Computed values

Formula  Symmetry  Theory  Result
NpOs2Si2 (neptunium osmium silicide)  I4/mmm, tetragonal  r2SCAN  cell volume 169.1 Å³; number of formula units Z 2; volume per atom 16.91 Å³
LaSbF8  Cccm, orthorhombic  r2SCAN  cell volume 712.4 Å³; number of atoms in the cell 40; volume per atom 17.81 Å³
DyNiB4 (dysprosium nickel boride)  I4/mmm, tetragonal  r2SCAN  cell volume 477.6 Å³; number of atoms in the cell 48
Mg2Ni4AsP3  Amm2  LDA  cell volume 266.4 Å³; number of formula units Z 2
tetragonal CuSrO2  -  LDA  cell volume (4 atoms) 49.88 Å³
MoWSi4 (molybdenum tungsten silicide)  Cmmm, orthorhombic  vdW-DF3-opt1  cell volume 162.1 Å³; number of formula units Z 2
SrAsCl  Pnma, orthorhombic  PBE  cell volume (12 atoms) 328.1 Å³; volume per atom 27.34 Å³
ZnNdPO  R-3m, rhombohedral  r2SCAN  cell volume (hexagonal axes, 24 atoms) 427.0 Å³